Compound	Symmetry	Functional	Result
KBa<sub>3</sub>NpS<sub>6</sub>	#167	r2SCAN+rVV10	distance to the next valence band of its spin 0.27 eV
Sr<sub>2</sub>MnNbO<sub>6</sub>	#139	r2SCAN+U	distance to the next valence band of its spin 1.70 eV
CeSc(BO<sub>3</sub>)<sub>2</sub>	#148	r2SCAN+U	distance to the next valence band of its spin 2.41 eV; distance to the valence top of the other spin 2.42 eV
Li<sub>3</sub>FeIrO<sub>5</sub>	#2	r2SCAN+U	distance to the next valence band of its spin 0.11 eV
CdPu2O8	C2/m	DFT-r2SCAN	distance to the next valence band of its spin 0.01 eV
NaScPuCl<sub>6</sub>	#163	r2SCAN+rVV10	distance to the next valence band of its spin 0.00 eV
Tl<sub>2</sub>OsCl<sub>2</sub>F<sub>4</sub>	#12	DFT-r2SCAN	distance to the next valence band of its spin 0.09 eV
Zn2FeSbO6	P21/m	r2SCAN+U	distance to the next valence band of its spin 0.00 eV
CsAgBiF6	P1	DFT-r2SCAN	distance to the next valence band of its spin 0.58 eV
BaSrCu<sub>2</sub>O<sub>4</sub>	#38	DFT-r2SCAN	distance to the next valence band of its spin 0.34 eV
KV(SO<sub>4</sub>)<sub>2</sub>	#12	r2SCAN+U	distance to the next valence band of its spin 0.34 eV
MgAu(SeO<sub>3</sub>)<sub>2</sub>	#12	DFT-r2SCAN	distance to the next valence band of its spin 0.99 eV
K2Sr2NpO6	C2/m	DFT-r2SCAN	distance to the next valence band of its spin 0.98 eV; distance to the valence top of the other spin 0.89 eV
SrMnInBr5	C2/c	r2SCAN+U+rVV10	distance to the next valence band of its spin 0.11 eV
Pd(O<sub>2</sub>)Cl<sub>2</sub>	#2	r2SCAN+rVV10	distance to the next valence band of its spin 0.05 eV
Na<sub>2</sub>SbF<sub>6</sub>	#136	DFT-r2SCAN	distance to the next valence band of its spin 0.00 eV
Ba<sub>3</sub>SrRu<sub>2</sub>O<sub>9</sub>	#164	DFT-r2SCAN	distance to the next valence band of its spin 0.05 eV
SnP3O9	P-6c2	DFT-r2SCAN	distance to the next valence band of its spin 0.00 eV
GdTbO<sub>2</sub>Br<sub>2</sub>	#99	r2SCAN+rVV10	distance to the next valence band of its spin 0.04 eV
LaTiS<sub>3</sub>	#62	DFT-r2SCAN	distance to the next valence band of its spin 0.00 eV
NaCd<sub>2</sub>MnBr<sub>8</sub>	#10	r2SCAN+U+rVV10	distance to the next valence band of its spin 0.00 eV
Na<sub>3</sub>MnGa<sub>3</sub>O<sub>8</sub>	#166	r2SCAN+U	distance to the next valence band of its spin 0.00 eV
Hg<sub>4</sub>NiF<sub>10</sub>	#12	r2SCAN+U	distance to the next valence band of its spin 0.16 eV
Na<sub>2</sub>Ag<sub>2</sub>NpSe<sub>4</sub>	#12	DFT-r2SCAN	distance to the next valence band of its spin 0.32 eV